First-principles data

Compound & Space group & Case & Theory & Mean width of the phonons, as a share of their frequency, in r2SCAN at 300 K [%] & Share of the lattice thermal conductivity that is tunnelling between modes at 300 K by the Boltzmann equation in r2SCAN [%] \\
\hline
EuTa2WS6 & Amm2 & temperature: 300 & Boltzmann equation in r²SCAN & 0.5 & 1.25 \\